Computed values

CuLiNaPS4 (space group I-4) / HSEsol (remark: doubtful: the cell and its end members may not have kept one structure) / mixing enthalpy with respect to I-4 Na2CuPS4 and I-4 Li2CuPS4: -16.27 meV atom⁻¹